monoclinic InTaVO6 (C2/c, No. 15) was studied in r2SCAN+U shifted to the HSE06 gap, where its long-wavelength index of refraction equals 2.19, its ε_inf equals 4.80, its real refractive index (589 nm) equals 2.28, its birefringence Δn at long wavelengths equals 0.213, its Δn(589 nm) equals 0.230 and its energy at which direct absorption first reaches 1 per micrometre equals 2.62 eV.
Within r2SCAN+rVV10 shifted to the HSE06 gap, orthorhombic C8H6Br2CdN4 (Cmcm, No. 63) is found to have a long-wavelength index of refraction of 1.88, an ε_inf of 3.53, a real refractive index (589 nm) of 1.95, a birefringence Δn at long wavelengths of 0.342, a Δn(589 nm) of 0.403 and an Abbe number of 15.
cubic PaCu5 (F-43m, No. 216) was studied in r2SCAN shifted to the HSE06 gap, where its long-wavelength index of refraction equals 5.95, its ε_inf equals 35.4, its real refractive index (589 nm) equals 4.23, its energy at which direct absorption first reaches 1 per micrometre equals 0.82 eV, its computed absorption edge offset above Eg equals 0.46 eV and its energy at which direct absorption first reaches 10 per micrometre equals 0.99 eV.
orthorhombic RbTlHg2Se4 (I222, No. 23) was studied in r2SCAN+rVV10 shifted to the HSE06 gap, where its long-wavelength index of refraction equals 2.61, its ε_inf equals 6.83, its real refractive index (589 nm) equals 3.05, its birefringence Δn at long wavelengths equals 0.517, its Δn(589 nm) equals 0.702 and its energy at which direct absorption first reaches 1 per micrometre equals 2.16 eV.
Within r2SCAN+rVV10 shifted to the HSE06 gap, orthorhombic TiTeSe4 (Imma, No. 74) is found to have a long-wavelength index of refraction of 4.50, an ε_inf of 20.2, a real refractive index (589 nm) of 3.56, a birefringence Δn at long wavelengths of 0.400, a Δn(589 nm) of 0.969 and an energy at which direct absorption first reaches 1 per micrometre of 0.83 eV.
K3La2ErSe6 (C2/m) was studied in r2SCAN+rVV10 shifted to the HSE06 gap, where its long-wavelength index of refraction equals 2.25, its ε_inf equals 5.08, its real refractive index (589 nm) equals 2.40, its birefringence Δn at long wavelengths equals 0.128, its Δn(589 nm) equals 0.172 and its Abbe number equals 11.
Within r2SCAN shifted to the HSE06 gap, K2LiVO4 (Cmc21) is found to have a long-wavelength index of refraction of 1.73, an ε_inf of 3.01, a real refractive index (589 nm) of 1.77, a birefringence Δn at long wavelengths of 0.017, a Δn(589 nm) of 0.018 and an Abbe number of 33.
orthorhombic KSr2NbO5 (Immm, No. 71) was studied in r2SCAN shifted to the HSE06 gap, where its long-wavelength index of refraction equals 1.93, its ε_inf equals 3.71, its real refractive index (589 nm) equals 1.97, its birefringence Δn at long wavelengths equals 0.074, its Δn(589 nm) equals 0.080 and its Abbe number equals 27.